Simulation summary

Calculations on Sc4AsTe3 (Cmmm) with r²SCAN yield a net magnetic moment of 0.00 μB per formula unit.
With GGA-PBEsol, we obtain for CoNiRu (P3m1) (remark: doubtful) a net magnetic moment of 0.00 μB per formula unit.
With GGA-PBEsol, we obtain for Ru2CoCu5 (P3m1) (remark: another spin order may be lower) a net magnetic moment of 1.14 μB per formula unit.
With GGA-PBE, we obtain for Mg2(PO4)(OH) (P-1) a net magnetic moment of 0.00 μB per formula unit.
Calculations on Cr3SbO6 (R-3) with r²SCAN+U+rVV10 yield a net magnetic moment of 0.00 μB per formula unit.
With r²SCAN+rVV10, we obtain for half-Heusler PdMnSb a net magnetic moment of 4.20 μB per formula unit.
Calculations on LuSF (P-3m1) with GGA-PBE yield a net magnetic moment of 0.00 μB per formula unit.
Calculations on Ni2CeKAs2 (P-3m1) with GGA-PBE yield a net magnetic moment of 0.00 μB per formula unit.